According to r2SCAN+rVV10, Br₃ClI₄Rb₈ [R3̄m] has an energy above hull of 10 meV/atom, a cohesive energy of 3.01 eV/atom, a density of 3.50 g/cm³ and a formation energy with spin-orbit coupling of -1.867 eV/atom.